We ran hybrid DFT (HSE06) on F3GeIn (space group Cm) and found that its theoretical least direct gap is 3.17 eV and its theoretical band gap with spin-orbit coupling is 3.15 eV.
When BNaO4Si (space group I-4) is calculated with DFT (r2SCAN), the shear modulus is 61 GPa and the Young's modulus is 154 GPa.
We ran r2SCAN+U+rVV10 on BiCl6KMn (space group P-31c) and found that its electron density of states mass is 1.2 m_e, its effective density of conduction states at 300 K is 3.1e+19 per cm³, its distance to the next conduction band of its spin is 0.00 eV, its distance to the conduction bottom of the other spin is 0.07 eV, its hole mass is 22 m_e and its hole density of states mass is 11 m_e.
When F8GaNb (space group Cmmm) is calculated with rev-vdW-DF2, the onset of strong absorption (10 per μm) is 5.415 eV, the reflectance at 589 nm is 7.219 %, the refractive index at 589 nm is 1.735, the extinction coefficient at 589 nm is 0.000, the refractive index at 193 nm is 1.544 and the extinction coefficient at 193 nm is 1.108.
When Cmcm BaPd(010) on F-43m HfPdSn(100) is calculated with r2SCAN+rVV10 with HSE06 band edges (remark: this method failed a lab check: a barrier's change between two metals on one substrate), the electron barrier is 0.115 eV and the hole barrier is 0.466 eV.
We ran DFT (PBEsol) on GeKSb (space group P6_3mc) (remark: doubtful: the gap is so narrow that the bands may be inverted) and found that its hole mass (harmonic mean over directions) is 0.239 m_e.
We ran DFT (r2SCAN) on largely disordered Sr3Ir on amorphous Al2O3 with 2 O/nm² between them (remark: a learned potential made the glass; this method failed its lab check) and found that its effective work function is 3.057 eV.
When Li2SeO4·H2O (space group P2_1) is calculated with DFT (r2SCAN), the largest longitudinal e is 0.76 C/m², the largest longitudinal d is 15.9 pC/N, the largest shear d is 15.5 pC/N, the largest longitudinal g is 232 mV m/N, the largest shear thickness coupling k2 is 8.1 % and the largest clamped film e31f is 0.45 C/m².
When Al2Ca3O8Ti (space group P2_1) is calculated with hybrid DFT (HSE06), the theoretical least direct gap is 4.79 eV and the theoretical band gap with spin-orbit coupling is 4.79 eV.
When the (0001) face of HfTe (space group P-6m2) (a half-occupied layer of Te termination above Hf) is calculated with DFT (r2SCAN), the tensile surface stress averaged over directions is 3.0 N/m.
We ran DFT (r2SCAN) on KO5Sb3 (space group P2_1/c) and found that its distance to the next valence band is 0.08 eV.
We ran r2SCAN+rVV10 on La3P2S (space group Immm) and found that its shear modulus is 48.4 GPa, its Young's modulus is 121 GPa, its Poisson ratio is 0.25, its density is 5.27 g/cm³, its hydrostatic bulk modulus is 81.5 GPa and its universal anisotropy index is 0.98.
When In0.125Al0.875P/In0.6875Ga0.3125P on GaAs0.9375Sb0.0625(001) is calculated with HSE06+SOC, the electron barrier from the first layer into the second is 0.128 eV, the hole barrier from the first layer into the second is -0.360 eV, the theoretical first layer's gap is 1.892 eV and the theoretical second layer's gap is 1.659 eV.
We ran hybrid DFT (HSE06) on a neutral H vacancy (site 2 of 2) in CaH2ZnSiO5 (space group Cc) (40-atom cell) and found that its theoretical widest gap near the Fermi level is 2.901 eV, its theoretical gap between filled and empty levels is 2.434 eV, its net spin moment of the cell is 1 μB and its largest spin moment on one atom is 0.352 μB.
When Co substituting for B in BN (space group F-43m) (12.5% Co) is calculated with DFT (r2SCAN), the net spin moment of the cell is 2 μB and the largest spin moment on one atom is 1.503 μB.
We ran DFT (r2SCAN) on amorphous Ni54Pt28Al18 (remark: a learned potential made the glass; some cells are partly ordered) and found that its density is 12.0 g/cm³.
We ran MS-B86bl on an ultrathin sheet of S4TeZr (space group C2/m) (3L) and found that its surface ionization energy is 5.81 eV.
When F4SnV (space group Pc) is calculated with r2SCAN+U+rVV10, the density is 4.71 g/cm³, the energy above competing phases is 37 meV/atom and the states at Fermi level is 0.09 per eV per atom.
We ran r2SCAN+rVV10 on SrAg5(0001) (P6/mmm) covered by Au(111) (Fm-3m) and found that its work of separation is 2.34 J/m², its shortest distance across is 2.83 Å and its contact potential is 1.65 eV.
When GaInMgO4 (space group Imma) is calculated with DFT (r2SCAN), the lowest optical phonon at the zone centre (negative if imaginary) is 97.69 cm⁻¹, the mean lattice thermal conductivity at 300 K is 15.84 W/(m K) and the mean lattice thermal conductivity at 300 K with a single isotope of each element is 15.91 W/(m K).
When BaCaO9P2V (space group P2_1/c) is calculated with r2SCAN+U, the field gradient Vzz (Ba) is -10.2 ×10²¹ V/m², the field gradient's asymmetry (Ba) is 0.95, the quadrupole coupling size (Ba) is 58.2 MHz, the highest NQR line (Ba) is 33.2 MHz, the field gradient Vzz (Ca) is -1.73 ×10²¹ V/m² and the field gradient's asymmetry (Ca) is 0.82.
When huntite-type erbium aluminium borate is calculated with DFT (r2SCAN), the field gradient Vzz (Al) is -0.35 ×10²¹ V/m², the field gradient's asymmetry (Al) is 0.25, the quadrupole coupling size (Al) is 1.26 MHz and the highest NQR line (Al) is 0.373 MHz.
When a C-on-P substitution in AuK5P2 (space group P6_3/mmc) is calculated with r2SCAN+rVV10 with HSE06 band edges, the transition level above valence band (+1/0) is 0.60 eV and the transition level below conduction band (+1/0) is 0.63 eV.
Measurements on the interface of AlP with GaP (zincblende) find a valence band offset of 0.55 eV (GaP's edge is the higher). We ran r2SCAN+rVV10 with HSE06 band edges on AlP(111)A (F-43m) with a GaP(111)B (F-43m) overlayer, lattice match 3 (remark: not checked against measurements) and found that its valence offset (film less substrate) is 0.69 eV and its conduction offset (film less substrate) is 0.63 eV.